| Crystal | System | Functional | Number of N atoms inserted per formula unit |
|---|---|---|---|
| cubic trivanadium silicide | element: N | the filling of voids (a learned potential's choice of filling) | 1 |